| crystal | symmetry | functional | critical temperature Tc (Coulomb pseudopotential μ* = 0.10) [K] | critical temperature Tc (Coulomb pseudopotential μ* = 0.16) [K] |
|---|---|---|---|---|
| WRh3 | P63/mmc | PBEsol + SOC | 0.61 | 0.00 |
| ScNiCu | Cmcm | r2SCAN meta-GGA | 0.21 | 0.00 |